Q: What does VASP (PBEsol with hybrid band edges) give for 10^16 cm⁻³ Mg-doped GaN from growth at 1050 °C and anion share 1?
A: The acceptor binding energy is 0.529 eV.

Task: estimate the DFT-HSE06 result for α-LiAlO2 (space group R-3m).
Answer: calculated minimum direct band gap 8.53 eV

Task: estimate the r2SCAN+U result for NiPtCl6 (space group R-3).
Answer: ΔHf -0.67 eV per atom

Q: What does HSE06@PBE give for B2NP (space group P-4m2, No. 115) (under uniaxial strain of -1% in the [001] direction)?
A: The calculated lowest direct bandgap is 1.332 eV.

Q: What does DFT-r2SCAN give for Hf6Ta2Ni2Al9 (space group P-6m2)?
A: The net magnetic moment μ is 0.11 Bohr magnetons per atom.

Q: What does r2SCAN+rVV10 give for SrGa2Se4 (space group Cccm)?
A: The crystallographic density Dx is 4.85 g cm⁻³, the energy relative to competing phases is 5 meV atom⁻¹ and the cohesive energy per atom is 3.92 eV per atom.

Task: estimate the PET-OMAD-S (machine-learned potential) result for YGa2 (space group P6/mmm, No. 191).
Answer: elastic constant C44 52.54 GPa, Poisson's ratio νH in the Hill approximation 0.203, speed of sound (longitudinal, polycrystalline) 4.813 km/s, polycrystalline shear wave velocity 2.938 km/s and Debye temperature from elastic constants 354.8 K

Q: What does r2SCAN+rVV10 give for Cs2KAu3Sb2 (space group R-3m, No. 166)?
A: The crystallographic density Dx is 6.77 g cm⁻³, the energy relative to competing phases is 61 meV atom⁻¹ and the cohesive energy per atom is 2.93 eV per atom.

Task: estimate the DFT-r2SCAN result for La2SiH2 (space group P-3m1, No. 164).
Answer: atomic volume 22.2 Å^3/atom

Task: estimate the DFT-PBE result for CeCoSi2 (space group Cmcm, No. 63).
Answer: calculated electronic band gap 0.00 eV

Task: estimate the DFT-r2SCAN result for Cu3PdO4 (space group P2/m).
Answer: ΔHf -0.73 eV per atom

Q: What does DFT-PBEsol give for BeH2 (space group P3_121, No. 152)?
A: The lowest optical-branch frequency at the BZ center (negative for an imaginary mode) is 242.8 1/cm.